When ZnSiSb2 in Pna21 is calculated with HISS, the calculated smallest valence-to-conduction band gap at the same k-point is 1.273 eV.
We ran DFT-r2SCAN on Zr2Ti4Co3C3 in C2/c and found that its unscreened plasma frequency is 1.46 eV, its root-mean-square Fermi velocity is 1.37 ×10⁵ m/s, its figure of merit ρ0λ is 37.1 ×10⁻¹⁶ Ω m², its ωp,min is 0.67 eV, its ħω_p (max) is 1.72 eV and its ρλ product along the best axis is 27.6 ×10⁻¹⁶ Ω m².
We ran DFT-r2SCAN on Lu7YO12 in I212121 and found that its maximum polar LO phonon wavenumber is 618 cm⁻¹.
We ran r2SCAN+U on Mn2ZrF8 in C2/m and found that its maximum sphere-projected spin moment is 4.25 μ_B.
We ran DFT-r2SCAN on Y3NiRh in P21/m and found that its absorption cross section per unit volume of a small sphere in water from 400 to 700 nm is 17 μm²/μm³ and its absorption cross section per unit volume of a small sphere in water from 700 to 1350 nm is 5.6 μm²/μm³.
When ScAl in Pbam is calculated with DFT-r2SCAN, the ⟨V_Bader⟩(Sc) is 12.8 Å^3 and the ⟨V_Bader⟩(Al) is 26.0 Å^3.
We ran DFT-r2SCAN on Zn2InAs2 in P-3m1 and found that its mean net atomic charge of Zn from Bader analysis is 0.54 e, its mean net atomic charge of In from Bader analysis is 0.76 e and its mean net atomic charge of As from Bader analysis is -0.92 e.
We ran DFT-r2SCAN on Y4Fe3B6 in C2/m and found that its resistivity–mean free path product along the worst axis is 67.2 ×10⁻¹⁶ Ω m².
When GaAl4P5 in I-4m2 is calculated with TPSS (remark: doubtful: it includes the strain energy of another functional's geometry), the enthalpy of formation is -0.60 eV atom⁻¹.
We ran MACE-MPA-0 (machine-learned potential) on Ag8Al in I4/mmm and found that its VRH shear modulus G is 24.56 GPa, its Hill-averaged Young's modulus is 66.98 GPa, its elastic stiffness coefficient c11 is 125.7 GPa, its elastic stiffness coefficient c12 is 45.37 GPa, its elastic stiffness coefficient c13 is 74.34 GPa and its elastic stiffness coefficient c33 is 97.84 GPa.
When CrSnO4 in C2/m (evaluated at temperature T = 300 K) is calculated with r2SCAN+U, the cubic-to-harmonic force ratio in percent at classical thermal displacements is 13, the Γ_4ph as a percentage of Γ_total for heat-carrying phonons is 3 and the off-diagonal contribution to lattice thermal conductivity in percent is 1.
We ran DFT-r2SCAN on LaZnAl3 in I-4m2 and found that its modulus of elasticity in shear is 39.2 GPa, its modulus of elasticity in tension is 100 GPa, its Poisson's ratio σ is 0.27, its density ρ is 4.59 g/cm³ and its bulk modulus is 73.5 GPa.
We ran DFT-r2SCAN on Mn3Fe2RhAs3 in Amm2 and found that its magnetic moment on the iron atom is 1.93 μ_B.
When Na4ZnFeO6 in C2 is calculated with r2SCAN+U, the mean net atomic charge of Na from Bader analysis is 0.86 e, the mean net atomic charge of Zn from Bader analysis is 1.41 e, the mean net atomic charge of Fe from Bader analysis is 1.98 e and the mean net atomic charge of O from Bader analysis is -1.14 e.
When KH3P2O6 in P21/c is calculated with DFT-r2SCAN, the formation energy relative to the convex hull is 50 meV/atom, the cohesive energy of the solid is 4.44 eV atom⁻¹ and the density ρ is 2.18 g/cm³.
When Mg5CuIn4 in P4/mmm is calculated with DFT-r2SCAN, the mean net atomic charge of Mg from Bader analysis is 1.46 e, the mean net atomic charge of Cu from Bader analysis is -1.92 e and the mean net atomic charge of In from Bader analysis is -1.35 e.
When ZnIn2TeSe3 in P1 is calculated with r2SCAN+rVV10, the average self-force constant of Zn is 90 N/m, the average self-force constant of In is 135 N/m, the average self-force constant of Te is 115 N/m and the average self-force constant of Se is 116 N/m.
We ran DFT-r2SCAN on Ag3SiF8 in C222 and found that its N_4d(EF) of Ag in states/(eV·Ag atom) is 1.08, its N_3p(EF) of Si in states/(eV·Si atom) is 0.002 and its N_2p(EF) of F in states/(eV·F atom) is 0.17.
When Si_{i} in wollastonite-1A (monocalcium silicate) (under the most favorable growth conditions for the defect) is calculated with r2SCAN with HSE06 band edges, the energy of defect formation with the Fermi level at the gap centre is 2.63 eV.
When TiTa6Ru2 in C2/m is calculated with DFT-r2SCAN, the EFG tensor eigenvalue Vzz for Ti is 0.86 ×10²¹ V/m², the η of the EFG at Ti is 0.28, the unsigned quadrupole coupling constant (QCC) of Ti is 5.16 MHz, the frequency of the uppermost Ti NQR line is 1.10 MHz, the EFG tensor eigenvalue Vzz for Ru is 6.00 ×10²¹ V/m² and the η of the EFG at Ru is 0.17.
We ran DFT-r2SCAN on Cs2NiPu3O12 in R-3m and found that its nearest-neighbour Pu–O distance is 1.86 Å, its nearest-neighbour Ni–O distance is 2.00 Å and its nearest-neighbour Cs–O distance is 3.22 Å.
We ran r2SCAN+rVV10 on AlSb (aluminium antimonide) in F-43m and found that its modulus of elasticity in shear is 32 GPa and its modulus of elasticity in tension is 81 GPa. Experiment gives it a shear modulus of 32.5 GPa (isotropic average) and a Young's modulus of 83 GPa (polycrystal, 298 K).
We ran DFT-r2SCAN on Cs3O(NO2) in I4cm and found that its nearest-neighbour N–O distance is 1.26 Å and its nearest-neighbour Cs–O distance is 2.74 Å.
We ran DFT-r2SCAN on Y2RuIrGe2 in Pmc21 and found that its germanium 4s occupation number per atom is 1.3, its occupied Ge 4s band centre relative to EF is -9.28 eV, its germanium 4p occupation number per atom is 2.9 and its occupied Ge 4p band centre relative to EF is -3.34 eV.
We ran DFT-r2SCAN on Ni5Zn4Ga in P4/mmm and found that its N_3d(EF) of Ni in states/(eV·Ni atom) is 0.46, its N_3d(EF) of Zn in states/(eV·Zn atom) is 0.010, its N_4s(EF) of Ga in states/(eV·Ga atom) is 0.038 and its N_4p(EF) of Ga in states/(eV·Ga atom) is 0.31.
We ran DFT-HSE06 on Ba2Sb in I4/mmm (-1.5% uniaxial strain along [110]) and found that its calculated bandgap energy is 0.00 eV.
When Ba2Nb6O15(TeO3)2 in C2/m is calculated with DFT-r2SCAN, the formation energy relative to the convex hull is 0.0 meV/atom, the cohesive energy of the solid is 6.13 eV atom⁻¹, the density ρ is 5.16 g/cm³ and the formation enthalpy with spin-orbit coupling is -2.675 eV atom⁻¹.
We ran r2SCAN+rVV10 on CoNbTe2 in P3m1 and found that its cobalt 3d occupation number per atom is 8.0, its barycentre of the filled part of the Co 3d band referenced to the valence band edge Ev is -1.90 eV, its niobium 4d occupation number per atom is 4.3, its barycentre of the filled part of the Nb 4d band referenced to the valence band edge Ev is -2.71 eV, its tellurium 5s occupation number per atom is 1.8 and its barycentre of the filled part of the Te 5s band referenced to the valence band edge Ev is -11.59 eV.
When the cubic InP (110)/tetragonal AlInAs2 (112) [zincblende (110)] heterojunction, fit 2 is calculated with r2SCAN+rVV10 (remark: not checked against measurements), the valence band offset (InP relative to AlInAs2) is -0.19 eV and the conduction band offset (InP relative to AlInAs2) is -0.27 eV.
We ran DFT-r2SCAN on PdGeTeO6 in P-31c and found that its EFG tensor eigenvalue Vzz for O is -12.3 ×10²¹ V/m², its η of the EFG at O is 0.56, its unsigned quadrupole coupling constant (QCC) of O is 7.60 MHz and its frequency of the uppermost O NQR line is 2.16 MHz.
We ran DFT-r2SCAN on Y3NS2 in Immm and found that its density of states at the Fermi level is 0.33 per eV per atom.
When Li2NiMnTi2O8 in C2/m is calculated with r2SCAN+U, the mean net atomic charge of Li from Bader analysis is 0.91 e, the mean net atomic charge of Ni from Bader analysis is 1.31 e, the mean net atomic charge of Mn from Bader analysis is 1.99 e, the mean net atomic charge of Ti from Bader analysis is 2.37 e and the mean net atomic charge of O from Bader analysis is -1.23 e.